Computed values

Q: What does MACE-MPA-0+D3(BJ) (machine-learned potential) give for MgSnN2O8 (No. 12)?
A: The cell volume V (Z = 2) is 254.9 Å³.

Q: What does EAM (force field) give for CoAu2Cu (No. 12)?
A: The unit cell volume (Z = 2) is 115.0 Å³.

Q: What does EAM (force field) give for AuCu6 (No. 166)?
A: The unit cell volume (hexagonal axes) is 269.5 Å³, the number of atoms in the cell is 21 and the volume per atom is 12.83 Å³.

Task: estimate the HSE06 hybrid DFT result for In4AlP3Sb2 (No. 44).
Answer: unit-cell volume 560.1 Å³ and number of formula units Z 2

Task: estimate the DFT (PBEsol) result for KAlSi (No. 194).
Answer: unit-cell volume 166.9 Å³ and number of formula units Z 2

Task: estimate the rev-vdW-DF2 result for In2TiS3 (No. 11).
Answer: volume of the unit cell (12 atoms) 265.1 Å³ and volume per atom 22.09 Å³

Task: estimate the r2SCAN meta-GGA result for LiCa4B3N6 (No. 229).
Answer: unit cell volume (28 atoms) 355.6 Å³ and volume per atom 12.70 Å³

Q: What does r2SCAN meta-GGA give for Mg2Zn3S2Te3 (No. 160)?
A: The unit cell volume (hexagonal axes) is 793.3 Å³ and the number of formula units Z is 3.